First-principles data

At the r²SCAN with HSE06 band edges level, S vacancy in CuScS2 in P3m1 (site 1c at 2/3 1/3 0.14, in the growth that favours it most) (remark: further charges may be stable) shows an energy of formation for net charge +2 with the electron chemical potential at the VBM of 0.99 eV, an energy of formation for net charge +1 with the electron chemical potential at the VBM of 2.17 eV and an energy of formation for net charge 0 with the electron chemical potential at the VBM of 2.32 eV.